Simulation summary

1. Y2Pd3PtAl4 (P-4m2): r²SCAN volume-normalized absorption cross section of a small nanosphere in water (400–700 nm) 34 μm²/μm³, volume-normalized absorption cross section of a small nanosphere in water (700–1350 nm) 4.6 μm²/μm³
2. rhombohedral europium nickel vanadium oxide EuNi2V2O8 (No. 148): r2SCAN+U shifted to the HSE06 gap static refractive index n(0) 2.29, electronic contribution to the dielectric constant 5.26, optical constant n at 589 nm 2.36, Δn (long-wavelength limit) 0.040, Δn(589 nm) 0.242, E_onset (direct absorption, α = 1/μm) 1.76 eV